Calculated properties

cobalt triantimonide skutterudite, at 600 kelvin / r²SCAN / lattice thermal conductivity κl in the absence of isotopic disorder: 6.0 W/m-K / constant-volume heat capacity: 1.76 MJ/(m³ K) / heat-capacity-weighted anharmonic linewidth (% of frequency): 0.90 / cubic-to-harmonic force ratio in percent at classical thermal displacements: 20
c-zirconium(IV) nitride (I-43d), at 300 kelvin / r²SCAN / lattice thermal conductivity κl in the absence of isotopic disorder: 7.9 W/m-K / constant-volume heat capacity: 2.82 MJ/(m³ K) / heat-capacity-weighted anharmonic linewidth (% of frequency): 1.5 / cubic-to-harmonic force ratio in percent at classical thermal displacements: 10
sodalite-type Mg4P6N12S, at 300 kelvin / r²SCAN / lattice thermal conductivity κl in the absence of isotopic disorder: 43 W/m-K / constant-volume heat capacity: 1.95 MJ/(m³ K) / heat-capacity-weighted anharmonic linewidth (% of frequency): 0.55 / cubic-to-harmonic force ratio in percent at classical thermal displacements: 11